Q: What does r2SCAN give for Laves phase CsBi2 [Fd-3m]?
A: The ρ is 7.81 g cm⁻³, the atomisation energy per atom is 2.10 eV/atom and the total density of states (TDOS) at E$_{F}$ is 0.44 per eV per atom.